First-principles data

formula & symmetry & theory & formation energy [eV/atom] \\
\hline
monoclinic GaCu2Mg3Ca2 & Cm, no. 8 & r2SCAN meta-GGA & -0.15 \\